Within r2SCAN, InAlF6 [No. 14] is found to have a net magnetic moment of 0.00 μB/formula unit. Within r2SCAN+U, La3Mn2NbO9 [P-3m1] is found to have a net magnetic moment of 0.00 μB/formula unit. In3AsO7 [No. 63] was studied in r2SCAN+rVV10, where its net magnetic moment equals 0.00 μB/formula unit. Within HISS, Cr2InGaO8 [Imm2] (remark: another spin order may be lower) is found to have a net magnetic moment of 2.00 μB/formula unit.